{"compound": "Ta₂Hf₂Ba₂RbCsO₁₂", "space_group": "Cmcm", "method": "r²SCAN", "net moment per formula unit [μB]": 0.00}